GGA-PBEsol gives AgCuHgSnTe4 [I-4] a cell volume of 497.6 Å³, a number of formula units Z of 2 and a volume per atom of 31.10 Å³.